First-principles data

We ran r2SCAN+rVV10 on the potassium thallium calcium chloride K$_{2}$TlCaCl$_{6}$ (space group P2$_{1}$/c) and found that its size of the spin moment per thallium atom with spin-orbit interaction included is 0.28 Bohr magnetons.
We ran HSE06 hybrid DFT on the (11$\bar{2}$0) face of KPO$_{2}$NH (space group R$\bar{3}$) (outermost layer K, subsurface O, from the bulk band edges) and found that its VBM depth below vacuum is 6.83 eV.
When a-GeAsSbTe (atomic ratio Ge:As:Sb:Te = 10:15:10:65) is calculated with r2SCAN+D3 (remark: a learned potential made the glass), the energy of formation is 0.063 eV per atom.
When ErSeI (space group Pmmn) is calculated with HSE06 hybrid DFT, the high-frequency dielectric constant ε$_{∞}$ is 4.87, the n is 2.21, the refractive index anisotropy (Δn) is 0.229, the sub-bandgap reflectance is 0.142 and the α$_{el}$ is 13.8 Å³ per formula unit.
We ran vdW-DF-cx on the lutetium nickel zinc oxide Lu$_{2}$NiZnO$_{6}$ (space group C2/m) and found that its hole effective mass (harmonic mean over directions) is 3.021 m0.
When MgAu6In (space group I4/mmm) is calculated with r2SCAN meta-GGA, the density of states at the Fermi level is 0.33 per eV per atom.
We ran mBEEF on Ag2InBiI6 (space group R3) (keeping the K2InBiI6 lattice) and found that its hole effective mass (harmonic mean over directions) is 0.575 m0.
We ran HSE06 + spin-orbit coupling on the In$_{0.6875}$Ga$_{0.3125}$As$_{0.625}$Sb$_{0.375}$/MgS$_{0.5625}$Te$_{0.4375}$ heterojunction grown on InAs(110) (remark: this method failed a lab check: barrier for electrons) and found that its conduction band offset ΔE$_{c}$ (positive if lower in In$_{0.6875}$Ga$_{0.3125}$As$_{0.625}$Sb$_{0.375}$) is 1.169 eV.
We ran r2SCAN+rVV10 on MgHgCl4 (space group C2/m) and found that its calculated lowest direct bandgap is 2.93 eV and its calculated energy gap including spin-orbit interaction is 2.82 eV.
We ran r2SCAN meta-GGA on Gd2Cu2O2TeSe (space group P4mm) and found that its m$_{h}$* (ab plane) is 0.44 m0 and its hole effective mass along the c axis is 2.7 m0.
When Ta2Ru3IrAl2 (space group P4mm) is calculated with PBEsol+DMFT, the largest screened d-shell local moment in the paramagnetic phase is 0.049 Bohr magnetons and the maximum instantaneous local moment of a d shell is 1.450 Bohr magnetons.
We ran r2SCAN meta-GGA on the tantalum vanadium gold carbide Ta$_{4}$V$_{2}$Au$_{3}$C$_{3}$ (space group C2/c) and found that its ρλ figure of merit along the worst transport axis is 18.8 ×10⁻¹⁶ Ω m².